First-principles data

1. rhombohedral Y$_{3}$Ag$_{3}$TiSe$_{8}$ (No. 166): r²SCAN+rVV10 unit cell volume (hexagonal axes) 1105 Å³, number of formula units Z 3, volume per atom 24.55 Å³